According to r2SCAN+D3(BJ), Na2Be2SbAs (space group P-6m2) ((1,1) superlattice) has a hole mass (harmonic mean over directions) of 0.306 m_e and a highest zone-centre vibration of the computed cell of 629.6 cm⁻¹.

At the r2SCAN+D3(BJ)-ATM level, TiCuAl2 (space group Fm-3m) shows a density of states within about 0.2 eV of the Fermi level of 0.755 states/eV per atom and a mean Fermi velocity of 3.074 10⁵ m/s.

According to PET-MAD-S 1.6 (machine-learned potential), CdInAlTe4 (space group I-4) has a formation energy of -0.56 eV per atom.

At the HSE06 level, Cs2IF (space group P4/nmm) shows a calculated band gap of 5.16 eV.

According to r2SCAN+rVV10, a (100)-oriented surface of IrSi (space group P21/c) (film 16.8 angstroms in thickness) has a density of states within about 0.2 eV of the Fermi level of 0.314 states/eV per atom.

According to r2SCAN+U and HSE06, La2Mo2O7 (space group I41/a) has an electronic permittivity of 6.08, an ionic permittivity of 18.3, a refractive index of 2.47, a birefringence of 0.016, a reflectance below the gap of 0.179 and an electronic polarisability of 22.5 Å³ per formula unit.

At the HSE06 level, BiMgPtO6 (space group P42nm) shows a calculated band gap of 0.95 eV.

At the r²SCAN level, BaNi2Ge (space group Pmmn) shows an interband ε2 (3 eV) of 8.5 and an interband ε2 (5 eV) of 5.0.